DFT results

r²SCAN gives Ni4SbAs (Imma) a unit cell volume of 328.1 Å³ and a number of formula units Z of 4. SevenNet-l3i5 (machine-learned potential) gives cubic perovskite YAlO3 (Pm-3m) a unit cell volume of 51.44 Å³ and a number of formula units Z of 1. PET-MAD-S 1.6 (machine-learned potential) gives WPd₄ (#166) a unit cell volume (hexagonal axes) of 225.9 Å³, a number of atoms in the cell of 15 and a volume per atom of 15.06 Å³. r2SCAN+rVV10 gives B4 magnesium sulfide a unit cell volume (Z = 2) of 90.00 Å³. rev-vdW-DF2 predicts that TaS2 (R-3m) has a unit cell volume (hexagonal axes, 18 atoms) of 348.4 Å³ and a volume per atom of 19.36 Å³. r²SCAN gives SrGaP (#62) a unit cell volume of 291.5 Å³, a number of atoms in the cell of 12 and a volume per atom of 24.29 Å³. PBE+D3 predicts that chlorargyrite (silver chloride) has a unit cell volume of 168.8 Å³ and a number of atoms in the cell of 8. PBE gives GaAlAsSb (#8) a unit cell volume of 427.8 Å³ and a number of formula units Z of 4. PET-OMat-S (machine-learned potential) gives MoCo₂B₂ (#139) a unit cell volume (Z = 2) of 93.31 Å³. PET-MAD-S 1.6 (machine-learned potential) gives TiSi₂O₆ (#5) a unit cell volume of 259.9 Å³ and a number of formula units Z of 2. MACE-MPA-0 (machine-learned potential) predicts that Mo₃Al₃Co₂ (#25) has a unit cell volume (8 atoms) of 111.5 Å³ and a volume per atom of 13.93 Å³. r²SCAN gives HfFeRhGa (#216) a unit cell volume of 231.4 Å³ and a number of atoms in the cell of 16. PBEsol predicts that LiAsSe₂ (#12) has a unit cell volume of 328.5 Å³ and a number of atoms in the cell of 16. r²SCAN predicts that CaTi₂S₄ (#2) has a unit cell volume of 284.5 Å³, a number of formula units Z of 2 and a volume per atom of 20.32 Å³. LDA gives CuSCO₃F₃ (#148) a unit cell volume (hexagonal axes) of 625.1 Å³ and a number of formula units Z of 6. r²SCAN gives In₆Ga₆As₁₁P (#38) a unit cell volume (Z = 2) of 1275 Å³. r²SCAN predicts that Cs₂Zn₃N₂S (#2) has a unit cell volume of 406.9 Å³ and a number of atoms in the cell of 16. PET-OMat-S (machine-learned potential) predicts that Au₃Cu₂In (#187) has a unit cell volume of 102.2 Å³ and a number of atoms in the cell of 6. LDA gives Mg₄CaO₅ (#71) a unit cell volume (Z = 2) of 198.1 Å³. r²SCAN predicts that Zr₃Mn₇Fe₂ (#166) has a unit cell volume (hexagonal axes, 36 atoms) of 550.8 Å³. r²SCAN predicts that Nd₅Ir₂Bi (#140) has a unit cell volume (Z = 4) of 905.6 Å³ and a volume per atom of 28.30 Å³. r²SCAN gives Mn₅AgGe₄ (#11) a unit cell volume of 327.0 Å³ and a number of atoms in the cell of 20. rev-vdW-DF2 gives W₂VS₄Te₂ (#156) a unit cell volume (9 atoms) of 184.5 Å³. LDA predicts that Zn₂Si₂P₃Sb (#5) has a unit cell volume (16 atoms) of 321.2 Å³ and a volume per atom of 20.07 Å³.